Calculated properties

r²SCAN run on CuAl5 (space group P4/mmm) finished: interband ε2 (0.5 eV) = 214, interband ε2 (0.75 eV) = 85, interband ε2 (1 eV) = 38, interband ε2 (1.25 eV) = 30, interband ε2 (1.5 eV) = 24, interband ε2 (2 eV) = 37
r²SCAN+rVV10 run on orthorhombic SrInSnBi (space group Pmmm, orthorhombic) finished: absorption of a small sphere in water (400 to 700 nm) = 13 μm²/μm³, absorption of a small sphere in water (700 to 1350 nm) = 2.8 μm²/μm³
r²SCAN run on trigonal LiBaPt2Sn2 (space group P-3m1, trigonal) finished: states at Fermi level with spin-orbit coupling = 0.52 per eV per atom
r²SCAN run on orthorhombic Ac3O4Br (space group Cmcm, orthorhombic) finished: nearest neighbours (Ac–O) = 2.41 Å, nearest neighbours (Ac–Br) = 3.44 Å
r²SCAN run on hexagonal Zr2InN (space group P63/mmc, hexagonal) finished: highest mode slope = 4.9 cm-1/GPa, highest mode Gruneisen parameter = 1.38, least Gruneisen parameter of modes from 50 cm-1 = 1.38, bulk modulus = 142 GPa
the study of adsorption in HSE06+D4 (starting from r²SCAN's structures) run on monoclinic PbTi3O7 (space group P21/m, monoclinic), (100) facet finished: adsorption energy of CO by HSE06+D4 = -0.42 eV
r²SCAN run on orthorhombic Mo9Zn7Al20 (space group Fmmm, orthorhombic), (103) facet finished: work function = 4.4 eV
r²SCAN run on TiTa3Ru4 (space group Pmmm) finished: absorption of a small sphere in water (400 to 700 nm) = 7.6 μm²/μm³, absorption of a small sphere in water (700 to 1350 nm) = 6.3 μm²/μm³
GGA-PBEsol run on Li2ZnCl4 (space group P-42m) finished: mean electronic relative permittivity = 2.737, long-wavelength refractive index (mean over directions) = 1.654, birefringence (extraordinary less ordinary index) = 0.012
M05 run on monoclinic In2Ga3P3Sb2 (space group Cm, monoclinic), neutral Sb-on-Ga antisite (next to 4 P), periodic cell with 30 atoms finished: calculated widest gap near the Fermi level = 0.966 eV, calculated gap between filled and empty levels = 0.966 eV
r²SCAN+rVV10 run on Bi2Te3-type indium sesquitelluride finished: calculated band gap with spin-orbit coupling = 0.00 eV; vs experimental value: In2Te3 (F-43m): band gap = 1.2 eV
HSE06 + SOC run on cubic Y3Cu3Sb4 (space group I-43d, cubic) finished: undoped conductivity over relaxation time (300 K) = 0.00014 ×10¹⁸ per Ω m s, undoped conductivity over relaxation time (600 K) = 0.052 ×10¹⁸ per Ω m s, undoped conductivity over relaxation time (900 K) = 0.44 ×10¹⁸ per Ω m s